Within r2SCAN, YMoGe3 [P63/mmc] is found to have an E_hull of 135 meV/atom, an energy of cohesion of 4.64 eV/atom, a total density of states (TDOS) at EF of 0.29 per eV per atom, a Sommerfeld parameter γ from the bare DOS at EF of 3.40 mJ/(mol K²) and a calculated density of 7.08 g cm⁻³.

Within r2SCAN, monoclinic La3Pd4Al7 [C2/m, monoclinic] is found to have an E_hull of 48 meV/atom, an energy of cohesion of 4.59 eV/atom, a total density of states (TDOS) at EF of 0.45 per eV per atom, a Sommerfeld parameter γ from the bare DOS at EF of 14.8 mJ/(mol K²) and a calculated density of 6.17 g cm⁻³.

Within r2SCAN, orthorhombic LaMn6Ge6 [Amm2, orthorhombic] is found to have an E_hull of 102 meV/atom, an energy of cohesion of 3.83 eV/atom, a total density of states (TDOS) at EF of 0.35 per eV per atom, a Sommerfeld parameter γ from the bare DOS at EF of 10.8 mJ/(mol K²) and a calculated density of 6.95 g cm⁻³.

Within r2SCAN+rVV10, La6Pt2AsSe3 [C2/m] is found to have an E_hull of 64 meV/atom, an energy of cohesion of 5.88 eV/atom, a total density of states (TDOS) at EF of 0.70 per eV per atom, a Sommerfeld parameter γ from the bare DOS at EF of 19.8 mJ/(mol K²), a calculated density of 7.47 g cm⁻³ and a DFT+SOC formation energy of -1.804 eV/atom.